DFT results

vdW-DF2 run on Ta4Al (Fmmm, No. 69) finished: density of states within about 0.2 eV of the Fermi level = 1.119 states/eV per atom
BLYP run on LaRu2GeP (I4mm, No. 107) finished: density of states within about 0.2 eV of the Fermi level = 0.452 states/eV per atom
GGA-PBEsol run on IrPt2PdSi4 (Pm, No. 6), +2% biaxial strain in the (010) plane finished: density of states within about 0.2 eV of the Fermi level = 0.225 states/eV per atom, energy relative to the unstrained cell = 8.015 meV/atom, mean in-plane stress, positive in tension = 4.089 GPa
vdW-DF-cx run on TiNb (P4/mmm), (110) surface, 7.2 Å film finished: density of states within about 0.2 eV of the Fermi level = 1.692 states/eV per atom
EV93 run on Sc4SnBiN2(11-20) (P-6m2, No. 187), 8.3 Å film finished: density of states within about 0.2 eV of the Fermi level = 0.672 states/eV per atom
BLYP run on Hf4TiN4 (I4/m, No. 87) finished: density of states within about 0.2 eV of the Fermi level = 0.466 states/eV per atom
r²SCAN run on ZrTe2 (P-3m1) finished: density of states within about 0.2 eV of the Fermi level = 0.197 states/eV per atom, mean Fermi velocity = 3.651 10⁵ m/s
rev-vdW-DF2 run on Ta4AlGe (I422, No. 97) finished: density of states within about 0.2 eV of the Fermi level = 0.607 states/eV per atom
TPSS run on SrMg2Au2Al2 (R-3m, No. 166) finished: density of states within about 0.2 eV of the Fermi level = 0.536 states/eV per atom
r²SCAN run on Au6Ag5Ge(001) (Immm, No. 71), 18.3 Å film finished: density of states within about 0.2 eV of the Fermi level = 0.287 states/eV per atom
HSE run on TaRh5 (Cmmm), +0.5% biaxial strain in the (010) plane finished: density of states within about 0.2 eV of the Fermi level = 0.492 states/eV per atom, energy relative to the unstrained cell = 1.007 meV/atom, mean in-plane stress, positive in tension = 2.246 GPa
LAK run on Zr2AgCu (P4mm, No. 99), on the lattice of Ti2AgCu finished: density of states within about 0.2 eV of the Fermi level = 0.472 states/eV per atom, mean Fermi velocity = 5.672 10⁵ m/s
GGA-PBEsol run on Sc4Co2Au (R-3m) finished: density of states within about 0.2 eV of the Fermi level = 0.549 states/eV per atom, shear modulus (Hill average) = 38.31 GPa, Young's modulus (Hill average) = 102.3 GPa, elastic constant C11 = 149.1 GPa, elastic constant C12 = 86.23 GPa, elastic constant C13 = 78.23 GPa
HSE run on Hg2PbBi5 (Cm, No. 8) finished: density of states within about 0.2 eV of the Fermi level = 0.396 states/eV per atom
r²SCAN run on Co3AgCu4 (Cm, No. 8) finished: density of states within about 0.2 eV of the Fermi level = 0.507 states/eV per atom, spin polarisation near the Fermi level = -44.49 %, largest spin moment on one atom = 1.953 μB
r²SCAN run on Cu2HgGeTe2SSe (Cm) finished: density of states within about 0.2 eV of the Fermi level = 0.062 states/eV per atom
SCAN run on Ta5Nb3 (P4/mmm, No. 123), +1.5% biaxial strain in the (001) plane finished: density of states within about 0.2 eV of the Fermi level = 1.487 states/eV per atom
MS1 run on Zr5Al2B3 (R-3m, No. 166) finished: density of states within about 0.2 eV of the Fermi level = 0.574 states/eV per atom
HISS run on HfZrMo, (100) film, about 8 Å thick, with Nb for the outermost Zr finished: density of states within about 0.2 eV of the Fermi level = 0.752 states/eV per atom
r²SCAN run on orthorhombic copper germanium selenide, -1% biaxial strain in the (010) plane finished: density of states within about 0.2 eV of the Fermi level = 0.113 states/eV per atom, energy relative to the unstrained cell = 1.699 meV/atom, mean in-plane stress, positive in tension = -1.286 GPa
r²SCAN run on Pt2Sn3 (P21/m, No. 11) finished: density of states within about 0.2 eV of the Fermi level = 0.332 states/eV per atom, energy relative to the P63/mmc structure = 64.13 meV/atom
GGA-PBEsol run on PtNiO2, thin film exposing the (11-20) face, about 7 Å thick (on the ordered crystal's own axes), with Hg for the outermost Ni finished: density of states within about 0.2 eV of the Fermi level = 0.386 states/eV per atom
r²SCAN run on Ni2AgSn, thin film exposing the (100) face, about 9 Å thick ({0001} on the underlying hexagonal axes), with Ge for the outermost Sn finished: density of states within about 0.2 eV of the Fermi level = 0.626 states/eV per atom
GGA-PBEsol run on BaPdGe3 (I4mm, No. 107), -2% uniaxial strain along [110] finished: density of states within about 0.2 eV of the Fermi level = 0.371 states/eV per atom, energy relative to the unstrained cell = 2.588 meV/atom, uniaxial stress, positive in tension = -1.971 GPa
GGA-PBEsol run on CrRh4(110) (I4/m, No. 87), 12.6 Å film finished: density of states within about 0.2 eV of the Fermi level = 1.322 states/eV per atom, spin polarisation near the Fermi level = 14.98 %, largest spin moment on one atom = 1.742 μB
SOGGA run on L12 Ni3Co, +0.8% biaxial strain in the (001) plane finished: density of states within about 0.2 eV of the Fermi level = 1.520 states/eV per atom, mean Fermi velocity = 2.191 10⁵ m/s, spin polarisation near the Fermi level = -79.14 %, largest spin moment on one atom = 1.679 μB, energy relative to the unstrained cell = 1.252 meV/atom, mean in-plane stress, positive in tension = 2.374 GPa; vs observed: unstrained Ni3Co (Fm-3m): ordered moment = 1.9 μB (for Co, neutron diffraction)
WC+SOC run on In3Al2P5 (P4/mmm) finished: density of states within about 0.2 eV of the Fermi level = 0.338 states/eV per atom
SG4 run on Zr3Nb2Pt (Cmmm, No. 65) finished: density of states within about 0.2 eV of the Fermi level = 1.199 states/eV per atom
HSE run on Ge7C (Amm2, No. 38), +1.6% biaxial strain in the (001) plane finished: density of states within about 0.2 eV of the Fermi level = 0.069 states/eV per atom, energy relative to the unstrained cell = 4.821 meV/atom, mean in-plane stress, positive in tension = 2.291 GPa
r2SCAN+SOC run on Hf3TaCN3 (Pmmm, No. 47) finished: density of states within about 0.2 eV of the Fermi level = 0.299 states/eV per atom
rev-vdW-DF2 run on Zr4P3O (Cmmm) finished: density of states within about 0.2 eV of the Fermi level = 0.543 states/eV per atom
HISS+SOC run on Pd2CuSn2 (P-3m1) finished: density of states within about 0.2 eV of the Fermi level = 0.236 states/eV per atom